First-principles data

TaMgB4 (P6/mmm) by r²SCAN -> Mg-site Vzz 0.33 ×10²¹ V/m², EFG asymmetry (Mg) 0.00, magnitude of the Mg quadrupole coupling constant 1.57 MHz, highest-frequency Mg NQR line 0.470 MHz, Ta-site Vzz 7.90 ×10²¹ V/m², EFG asymmetry (Ta) 0.00